Simulation summary

r2SCAN+rVV10 predicts that an interstitial Ag atom (Ag_i) in Mg16SnTe18 (P3, No. 143) (remark: in a cell of 35 atoms, may include the filling of a band) has an Ag binding energy (one added atom) of -0.05 eV.